Simulation summary

Calculations on Ru on Si's site in amorphous Si2N2O (mean over sites) with DFT-HSE06 (remark: this method missed its lab check in oxides; a learned potential made the glass) yield a vertical level above valence band (charge -2 to -1) of 2.76 eV and a vertical level below conduction band (charge -2 to -1) of 1.92 eV.

Calculations on an interstitial chlorine atom (Cl$_{\mathrm{i}}$) in glassy Al$_{2}$O$_{3}$ (mean across sites) with DFT-HSE06 (remark: this method missed its lab check; a learned potential made the glass; only 1 of 6 sites gave a value) yield a vertical level above valence band (charge 0 to +1) of -0.67 eV, a vertical level below conduction band (charge 0 to +1) of 5.99 eV, a vertical level above valence band (charge -1 to 0) of -0.05 eV and a vertical level below conduction band (charge -1 to 0) of 5.49 eV.

With DFT-HSE06, we obtain for an iron-for-silicon substitution (Fe$_{\mathrm{Si}}$) in glassy ZrSiO$_{4}$ (mean across sites) (remark: this method missed its lab check; a learned potential made the glass; only 3 of 6 sites gave a value) a vertical level above valence band (charge +1 to 0) of 2.70 eV and a vertical level below conduction band (charge +1 to 0) of 2.85 eV.

Calculations on a rhodium-for-silicon substitution (Rh$_{\mathrm{Si}}$) in glassy Si$_{3}$N$_{4}$ (mean across sites) with DFT-HSE06 (remark: this method missed its lab check in oxides; a learned potential made the glass; often inside a band) yield a vertical level above valence band (charge -2 to -3) of 4.02 eV and a vertical level below conduction band (charge -2 to -3) of 0.19 eV.

With DFT-HSE06, we obtain for interstitial Cu in amorphous Al2SiO5 (mean over sites) (remark: this method missed its lab check; a learned potential made the glass; HSE06 spreads holes too much in silica) a vertical level above valence band (charge -1 to 0) of 1.66 eV and a vertical level below conduction band (charge -1 to 0) of 4.08 eV.

Calculations on Zr vacancy in amorphous ZrO2 (mean over sites) with DFT-HSE06 (remark: this method missed its lab check; a learned potential made the glass; only 1 of 6 sites gave a value) yield a vertical level above valence band (charge -3 to -2) of 0.30 eV and a vertical level below conduction band (charge -3 to -2) of 4.94 eV.

Calculations on a sulfur-for-oxygen substitution (S$_{\mathrm{O}}$) in glassy Y$_{2}$O$_{3}$ (mean across sites) with DFT-HSE06 (remark: this method missed its lab check; a learned potential made the glass) yield a vertical level above valence band (charge +2 to +1) of 4.85 eV, a vertical level below conduction band (charge +2 to +1) of 0.29 eV, a vertical level above valence band (charge +1 to 0) of 2.51 eV, a vertical level below conduction band (charge +1 to 0) of 2.65 eV, a vertical level above valence band (charge 0 to +1) of -0.01 eV and a vertical level below conduction band (charge 0 to +1) of 5.17 eV.

Calculations on electrons trapped by the film itself in amorphous SnO2 (mean over sites) with DFT-HSE06 (remark: this method missed its lab check; a learned potential made the glass; only 1 of 6 sites gave a value) yield a vertical level above valence band (charge -2 to -1) of 1.86 eV and a vertical level below conduction band (charge -2 to -1) of 0.44 eV.

Calculations on aluminum on the lanthanum site (Al$_{\mathrm{La}}$) in glassy LaAlO$_{3}$ (mean across sites) with DFT-HSE06 (remark: this method missed its lab check; a learned potential made the glass; only 1 of 6 sites gave a value) yield a vertical level above valence band (charge +1 to 0) of 2.90 eV and a vertical level below conduction band (charge +1 to 0) of 2.47 eV.

Calculations on holes trapped by the film itself in amorphous Ta2O5 (mean over sites) with DFT-HSE06 (remark: this method missed its lab check; a learned potential made the glass) yield a vertical level above valence band (charge +1 to 0) of 2.81 eV and a vertical level below conduction band (charge +1 to 0) of 2.08 eV.

Calculations on a thallium-for-hafnium substitution (Tl$_{\mathrm{Hf}}$) in glassy HfO$_{2}$ (mean across sites) with DFT-HSE06 (remark: this method missed its lab check; a learned potential made the glass) yield a vertical level above valence band (charge -1 to -2) of 5.35 eV, a vertical level below conduction band (charge -1 to -2) of 0.27 eV, a vertical level above valence band (charge -2 to -1) of 2.34 eV, a vertical level below conduction band (charge -2 to -1) of 3.28 eV, a vertical level above valence band (charge -2 to -3) of 4.47 eV and a vertical level below conduction band (charge -2 to -3) of 1.15 eV.

Calculations on a molybdenum-for-hafnium substitution (Mo$_{\mathrm{Hf}}$) in glassy La$_{2}$Hf$_{2}$O$_{7}$ (mean across sites) with DFT-HSE06 (remark: this method missed its lab check; a learned potential made the glass) yield a vertical level above valence band (charge 0 to +1) of 1.89 eV, a vertical level below conduction band (charge 0 to +1) of 3.44 eV, a vertical level above valence band (charge 0 to -1) of 4.86 eV, a vertical level below conduction band (charge 0 to -1) of 0.48 eV, a vertical level above valence band (charge -1 to 0) of 2.47 eV and a vertical level below conduction band (charge -1 to 0) of 2.86 eV.